Calculated properties

Stillinger-Weber (force field) run on Cd3Zn3TeS2Se3 in P31m finished: unit cell volume (12 atoms) = 301.3 Å³, volume per atom = 25.10 Å³
MACE-MPA-0 (machine-learned potential) run on Sc5Pt4Hg in P4/mmm finished: volume of the unit cell (Z = 1) = 186.9 Å³
PBEsol run on WP (tungsten phosphide) in I4_1md finished: unit cell volume = 114.3 Å³, number of formula units Z = 4, volume per atom = 14.28 Å³
PBEsol run on ordered Hf0.5Ti0.5O2 in R-3m finished: unit cell volume (hexagonal axes, 18 atoms) = 177.2 Å³, volume per atom = 9.846 Å³
PBE run on PtV2P2Br2 in C2/m finished: unit cell volume (Z = 2) = 266.5 Å³
PET-OMat-S+D3(BJ) (machine-learned potential) run on Mg2Zn2Se3S in Pc finished: cell volume V (16 atoms) = 374.0 Å³, volume per atom = 23.37 Å³
r2SCAN run on Ru2VIn in P4/mmm finished: volume of the conventional unit cell (Z = 1) = 59.52 Å³, volume per atom = 14.88 Å³
MACE-MPA-0 (machine-learned potential) run on YBiO4 in I4_1/amd finished: cell volume = 389.4 Å³, number of formula units Z = 4, volume per atom = 16.22 Å³
PET-OMAD-S (machine-learned potential) run on Y2Sc2AlN5 in Cm finished: volume of the unit cell (20 atoms) = 241.1 Å³, volume per atom = 12.05 Å³
rev-vdW-DF2 run on cubic antiperovskite Sr3NSb finished: volume of the unit cell (Z = 1) = 141.0 Å³
r2SCAN+rVV10 run on LiCdTeCl in I2_12_12_1 finished: cell volume (16 atoms) = 435.4 Å³
r2SCAN run on HfSiGe2O8 in Cmm2 finished: volume of the conventional unit cell = 233.4 Å³, number of formula units Z = 2, volume per atom = 9.726 Å³
PET-MAD-S 1.6 (machine-learned potential) run on CdZnO2 in R3m finished: conventional cell volume (hexagonal axes) = 166.3 Å³, number of formula units Z = 3, volume per atom = 13.86 Å³
r2SCAN run on Li3Sc2Zr2S8 in P-3m1 finished: volume of the conventional unit cell = 285.2 Å³, number of formula units Z = 1
r2SCAN run on Zr4TaC4 in I4/m finished: volume of the conventional unit cell = 252.5 Å³, number of atoms in the cell = 18, volume per atom = 14.03 Å³
r2SCAN+rVV10 run on zircon (ZrSiO4) finished: volume of the unit cell (Z = 4) = 261.1 Å³
N12 run on FePtNi2Si5 in Imm2 finished: conventional cell volume (Z = 2) = 237.2 Å³, volume per atom = 13.18 Å³
PBEsol run on In6P2Sb3As in Pmm2 finished: unit cell volume (Z = 1) = 363.5 Å³
r2SCAN run on MgInGaO4 in R3m finished: volume of the unit cell (hexagonal axes) = 244.7 Å³, number of atoms in the cell = 21, volume per atom = 11.65 Å³
r2SCAN run on Mg2SnO4 in Cmc21 finished: unit cell volume = 297.9 Å³, number of formula units Z = 4
PET-MAD-S 1.6 (machine-learned potential) run on TlIn in Fd-3m finished: unit-cell volume = 904.1 Å³, number of formula units Z = 16
r2SCAN+rVV10 run on BaBiSe2F in P4/nmm finished: cell volume V = 267.8 Å³, number of formula units Z = 2
PET-OMat-S (machine-learned potential) run on VFeNiSi in I-4m2 finished: unit cell volume (Z = 2) = 91.58 Å³
LDA run on Fe (iron) in Fm-3m (remark: doubtful) finished: volume of the conventional unit cell = 38.58 Å³, number of atoms in the cell = 4, volume per atom = 9.645 Å³
HSE06 run on In2Ga2P2SbAs in P2 finished: unit cell volume = 205.6 Å³, number of atoms in the cell = 8
r2SCAN run on LiPdCu6 in I4/mmm finished: unit cell volume (Z = 2) = 190.7 Å³
BEEF-vdW run on AlSiO3 in P-31m finished: unit-cell volume = 110.3 Å³, number of atoms in the cell = 10
r2SCAN run on TlBF4 in Pnma finished: volume of the unit cell = 369.1 Å³, number of formula units Z = 4
WC run on MoO3 (molybdenum trioxide) in P4/nmm finished: conventional cell volume = 112.3 Å³, number of formula units Z = 2
PBE run on 18R-ZnS in R3m finished: volume of the unit cell (hexagonal axes, Z = 18) = 726.7 Å³
MS-B86bl run on Al4Bi3Sb in I4mm (remark: doubtful: it relaxed to a cell whose proportions differ from the given one's by over 8%) finished: volume of the conventional unit cell = 480.2 Å³, number of atoms in the cell = 16, volume per atom = 30.01 Å³
r2SCAN+rVV10 run on CaBeF4 (calcium fluoroberyllate) in I4_1/amd finished: unit cell volume (24 atoms) = 284.2 Å³, volume per atom = 11.84 Å³